Compound; Space group; Theory; Result
SnSi2C3; P6_3mc; GGA-PBEsol; "unit cell volume 145.5 Å³; number of atoms in the cell 12"
Ba2Rh; P-3m1; GGA-PBEsol; cell volume (3 atoms) 120.2 Å³
RbAg3Al2; Cmcm; r²SCAN; unit-cell volume (Z = 4) 551.5 Å³
Na2Ga2GeS6; Fdd2; rVV10; unit cell volume (Z = 8) 2101 Å³
Mg4Se3S; R3m; r²SCAN; "unit cell volume (hexagonal axes) 608.4 Å³; number of formula units Z 3; volume per atom 25.35 Å³"
IrBiTe; Pmn2_1; vdW-DF2; "cell volume V 167.9 Å³; number of formula units Z 2; volume per atom 27.99 Å³"
ScAlN2; C2/m; GGA-PBE; "volume of the unit cell 161.7 Å³; number of formula units Z 4"
In5Au2SnSb; Imm2; GGA-PBEsol; "cell volume V 466.2 Å³; number of atoms in the cell 18"
ordered Sr0.5Ca0.5Ge2O5; P1; HSE; cell volume V (16 atoms) 187.9 Å³
LaPt; Fm-3m; r²SCAN+rVV10; "cell volume (Z = 4) 212.7 Å³; volume per atom 26.59 Å³"
HfPtS3Se; Pm; rVV10; "cell volume 131.1 Å³; number of atoms in the cell 6; volume per atom 21.86 Å³"
Zr3Bi2Sb; Cmcm; r²SCAN+rVV10; "unit cell volume 587.3 Å³; number of atoms in the cell 24"
Heusler TmAg2In; -; GGA-PBEsol; unit cell volume (Z = 4) 327.5 Å³
FeMn5; P4/mmm; SevenNet-l3i5 (machine-learned potential); "unit cell volume 63.99 Å³; number of atoms in the cell 6; volume per atom 10.66 Å³"
1T-SnS2; -; PBE+D3(BJ); volume of the conventional unit cell (Z = 1) 67.55 Å³
BaNi2Si; Pmmn; mBEEF; "volume of the conventional unit cell 157.9 Å³; number of formula units Z 2"
BeZnPb2Sb2As2; P1; r²SCAN; "cell volume V 223.2 Å³; number of formula units Z 1"
RhTeBr; P2_1/m; r²SCAN+D3(BJ); "unit cell volume 145.6 Å³; number of atoms in the cell 6; volume per atom 24.26 Å³"
TiAlO3; R3m; r²SCAN; "unit cell volume (hexagonal axes) 154.0 Å³; number of atoms in the cell 15"
Zr2N2Te; Immm; PET-OMat-S (machine-learned potential); cell volume (Z = 2) 198.1 Å³
CdSbAsO5; P-1; MACE-MPA-0 (machine-learned potential); unit-cell volume (Z = 2) 245.2 Å³
Hg6S5Se; R3m; r²SCAN; "volume of the conventional unit cell (hexagonal axes) 958.0 Å³; number of formula units Z 3"
BaAs2Bi; C2/m; GGA-PBEsol; volume of the conventional unit cell (16 atoms) 479.6 Å³
Co4MnFe3; Im-3m; HSE; "volume of the conventional unit cell 189.4 Å³; number of atoms in the cell 16; volume per atom 11.84 Å³"
TiSnS2Se2; C2/m; vdW-DF; "conventional cell volume (12 atoms) 314.4 Å³; volume per atom 26.20 Å³"
BaZrO3; R-3c; MACE-MPA-0+D3(BJ) (machine-learned potential); "volume of the conventional unit cell (hexagonal axes, Z = 6) 454.6 Å³; volume per atom 15.15 Å³"
2H-WS2; P63/mmc; rev-vdW-DF2; "unit cell volume 107.9 Å³; number of formula units Z 2; volume per atom 17.98 Å³"
K2Cd3Te4; P4_2/nnm; r²SCAN+rVV10; "cell volume V 617.9 Å³; number of formula units Z 2"
Ba2Ag2Te2Se; C2/m; r²SCAN; "unit cell volume 477.3 Å³; number of formula units Z 2"
TiSnPtSe6; P3m1; rVV10; "cell volume V 215.4 Å³; number of atoms in the cell 9; volume per atom 23.93 Å³"
Li2CaMgF6; R3; SevenNet-l3i5 (machine-learned potential); unit cell volume (hexagonal axes, 30 atoms) 349.5 Å³
NbMoSeTe3; P3m1; rVV10; "conventional cell volume 156.6 Å³; number of atoms in the cell 6; volume per atom 26.09 Å³"